Calculated properties

1. Y2RhSi (Amm2): r2SCAN net magnetic moment 0.00 μB per formula unit
2. SrCa₃Mn₄O₁₂ (strontium calcium manganese oxide) (Pm, monoclinic): r2SCAN+U net magnetic moment 0.00 μB per formula unit
3. CrPd₂Ag₆ intermetallic (C2/m, monoclinic): r2SCAN (remark: another spin order may be lower) net magnetic moment 4.24 μB per formula unit
4. Y₃ScO₆ (yttrium scandium oxide) (R3̄, rhombohedral): HSE06 net magnetic moment 0.00 μB per formula unit
5. PbPo(BO3)2 (R-3): r2SCAN net magnetic moment 0.00 μB per formula unit
6. NiCu intermetallic (Pm3̄m, cubic): mBEEF net magnetic moment 0.38 μB per formula unit
7. K₂MgSiS₄ (Fddd, orthorhombic): r2SCAN+rVV10 net magnetic moment 0.00 μB per formula unit
8. LaGdBe₂O₅ (lanthanum gadolinium beryllium oxide) (P1̄, triclinic): r2SCAN net magnetic moment 0.00 μB per formula unit
9. Mg₃NiO₄ (magnesium nickel oxide) (Cmmm, orthorhombic): r2SCAN net magnetic moment 0.00 μB per formula unit
10. GdPdIn₄ intermetallic (P2₁/m, monoclinic): PBE+U net magnetic moment 0.00 μB per formula unit
11. Ti3TaNi12 (P-6m2): r2SCAN net magnetic moment 0.00 μB per formula unit
12. CrFeP (chromium iron phosphide) (Pnma, orthorhombic): r2SCAN net magnetic moment 0.00 μB per formula unit
13. RbPt2HgTl (I-4m2): r2SCAN net magnetic moment 0.00 μB per formula unit
14. AgAlTe2 (P-4m2): r2SCAN net magnetic moment 0.00 μB per formula unit
15. NaTlBeF4 (I-4): r2SCAN net magnetic moment 0.00 μB per formula unit
16. antiperovskite Ca₃AuN: PBE net magnetic moment 0.00 μB per formula unit
17. SrRuIrO6 (P312): HSE06 (remark: doubtful; other calculations of this phase find no net moment) net magnetic moment 1.00 μB per formula unit
18. NiVO₄ (nickel vanadium oxide) (C2/m, monoclinic): r2SCAN+rVV10 net magnetic moment 1.00 μB per formula unit
19. FeTaTe₅ (iron tantalum telluride) (Cmcm, orthorhombic): r2SCAN+rVV10 net magnetic moment 0.00 μB per formula unit
20. CuMg₂As₂O₈ (P1̄, triclinic): TPSSh (remark: other calculations of this phase find no net moment) net magnetic moment 1.00 μB per formula unit
21. LiSr₆Ca₄Cr₆O₂₆ (P3̄, trigonal): r2SCAN (remark: the magnetic order is undecided) net magnetic moment 5.00 μB per formula unit
22. IrPt intermetallic (P4/nmm, tetragonal): revTPSS net magnetic moment 0.00 μB per formula unit
23. K₃NiO₂ (potassium nickel oxide) (P4₂/mnm, tetragonal): LDA+SOC net magnetic moment 0.99 μB per formula unit
24. MgLa₂FeSe₆ (magnesium lanthanum iron selenide) (R3̄, rhombohedral): HSE06 (remark: another spin order may be lower) net magnetic moment 0.81 μB per formula unit